La$_{4}$Bi$_{3}$Te (space group I4/mmm), (001) surface / RPBE (remark: on the La2BiTe side of (001), next to Bi and La, at a higher saddle than the lowest, with the bond at 1.28 Å) / DFT-RPBE transition state energy for dissociative chemisorption of N$_{2}$ 2.37 eV